Calculated properties

Within MACE-MPA-0 (machine-learned potential), MnSnNi10 (C2/m) is found to have a lowest optical phonon at the zone centre (negative if imaginary) of 84.82 cm⁻¹.
Bi3InTe4 (Pm) was studied in r²SCAN+rVV10, where its nearest neighbours (In–Te) equals 2.90 Å, its nearest neighbours (Bi–Te) equals 3.00 Å and its nearest neighbours (Bi–Bi) equals 3.03 Å.
Within B3LYP, Mg2TiO4 (I-42d) is found to have a calculated smallest direct gap of 6.494 eV.
Sc2Zn (Cmcm) was studied in r2SCAN, where its volume equals 20.5 Å³ per atom.
Within r2SCAN, Mn3Fe2Ge3 (P63/mcm) is found to have a highest mode slope of 5.7 cm-1/GPa, a highest mode Gruneisen parameter of 2.07, a least Gruneisen parameter of modes from 50 cm-1 of 0.91 and a bulk modulus of 116 GPa.
Within r²SCAN+rVV10 with HSE06 band edges, a Zr_Sc center in ScSbSe3 (R3m) (growth conditions most conducive to defect formation) (remark: further charges may be stable) is found to have a formation energy with Fermi level at valence band top (charge +1) of -0.24 eV, a formation energy with Fermi level at valence band top (charge -1) of 1.28 eV and a formation energy with Fermi level at valence band top (charge -2) of 2.39 eV.
SnTa3S6 (P63/mcm) was studied in r2SCAN, where its formation energy equals -1.14 eV per atom.
Within r2SCAN, Cd5ZnSe3Te3 (P3m1) is found to have a lowest optical phonon at the zone centre (negative if imaginary) of 19.72 cm⁻¹, a mean lattice thermal conductivity at 300 K of 3.849 W/(m K), a lattice thermal conductivity across the c axis at 300 K of 4.149 W/(m K) and a mean lattice thermal conductivity at 300 K with a single isotope of each element of 3.900 W/(m K).
La4Ti5Te3O24 (P1) was studied in r²SCANh, where its static dielectric constant equals 22.2.
Ni2AgAl3 (P4/mmm) was studied in PBEsol, where its volume equals 13.1 Å³ per atom.
ThAl3 (P63/mmc) was studied in r2SCAN, where its interband ε2 (3 eV) equals 15 and its interband ε2 (5 eV) equals 8.9.
Within r²SCAN with spin–orbit coupling, electrons in MgHgSe2 (Pmn21) is found to have a Seebeck coefficient at 300 K (doping 1e+18 per cm³) of -234 μV/K, a Seebeck coefficient at 300 K (doping 1e+19 per cm³) of -84 μV/K and a Seebeck coefficient at 300 K (doping 1e+20 per cm³) of -24 μV/K.
Ag2MgGeTe4 (I-4) was studied in AMSET without the carriers' screening of phonons (r²SCAN's bands fitted to HSE06's, with spin-orbit coupling), where its ratio of the best axis's peak power factor with holes at 900 K by AMSET to the worst axis's at that doping equals 1.0, its peak power factor with holes at 900 K by AMSET along the best axis equals 20.6 μW/(cm K²), its conductivity with 10¹⁹ holes per cm³ at 900 K by AMSET equals 33 S/cm and its mobility with 10¹⁹ holes per cm³ at 900 K by AMSET equals 21 cm²/(V s).
Within r²SCAN+rVV10, Tl4Ce3InS8 (R-3m) is found to have a net magnetic moment of 0.06 μB per atom.
Ce3(BO3)2Cl3 (P63/m) was studied in r²SCAN+U shifted to the HSE06 gap, where its refractive index at 589 nm (across c) equals 1.86 and its refractive index at 589 nm (along c) equals 1.83.
Within r²SCAN with HSE06 band edges, NbSn deposited on a-Al2O3 (remark: a learned potential made the glass; doubtful) is found to have a hole barrier of 3.94 eV.
Ca3GeO5 (P-43m) was studied in r2SCAN, where its static dielectric constant equals 11.5.
Within r2SCAN, Mo2Zn2Al7 (C2/m) is found to have a reflectance (450 nm) of 49 %, a reflectance (550 nm) of 49 %, a reflectance (633 nm) of 45 % and a reflectance (650 nm) of 44 %.
Within r2SCAN, Y3Pd2Si4 (C2/m) is found to have a reflectance (450 nm) of 35 %, a reflectance (550 nm) of 47 %, a reflectance (633 nm) of 54 % and a reflectance (650 nm) of 54 %.
Ca3SeC3 (Cmmm) (under uniaxial strain of +0.5% in the [010] direction) was studied in HSE06, where its lowest optical phonon at the zone centre (negative if imaginary) equals 56.28 cm⁻¹.
P-4m2 HgCdTe2(100) [zincblende (110)] on Pmn21 AgCd2GaS4(100) was studied in r²SCAN+rVV10, where its work of separation equals 0.35 J/m², its shortest distance across equals 2.63 Å and its interface dipole equals -0.38 eV.
Within r²SCAN with HSE06 band edges, Mg on Al's site in luzonite Ga3AlAs4 (P-43m) (in the growth that favours it most) is found to have a formation energy with Fermi level in mid gap of 0.37 eV.
InGa2BSb4 (Pm) (biaxially strained by +1% in the (001) plane) was studied in WC (remark: doubtful: the average over energy may be far from the value at the Fermi level itself, and can even change the other way), where its density of states within about 0.2 eV of the Fermi level equals 0.051 states/eV per atom.
a film of Zr3Al3C5(0001) [P63/mmc] on boron arsenide (111)B [F-43m] was studied in r²SCAN+rVV10, where its shortest distance across equals 1.37 Å and its interface dipole equals -2.31 eV.